{"formula": "CaAuH", "sg": "Cmcm", "xc": "DFT (r2SCAN)", "crystallographic density Dx [g cm⁻³]": 7.67, "energy above the lowest-energy combination of other phases [meV/atom]": 96, "cohesion energy [eV/atom]": 3.23, "density of states at the Fermi level [per eV per atom]": 0.18}
{"formula": "Y3AlAs4", "sg": "R3m", "xc": "DFT (r2SCAN)", "crystallographic density Dx [g cm⁻³]": 3.992, "avg. NN distance rNN [Å]": 2.662, "lattice constant a [Å]": 4.372, "c [Å]": 44.73, "average distance from the As site to the atoms in its nearest-neighbour shell [Å]": 2.715}
{"formula": "In6Sn5", "sg": "I4/mmm", "xc": "DFT (r2SCAN)", "crystallographic density Dx [g cm⁻³]": 7.26, "cohesion energy [eV/atom]": 2.69, "density of states at the Fermi level [per eV per atom]": 0.48}
{"formula": "Pd13S2", "sg": "P-1", "xc": "DFT (r2SCAN)", "crystallographic density Dx [g cm⁻³]": 10.42, "energy above the lowest-energy combination of other phases [meV/atom]": 41, "cohesion energy [eV/atom]": 4.05, "density of states at the Fermi level [per eV per atom]": 0.57}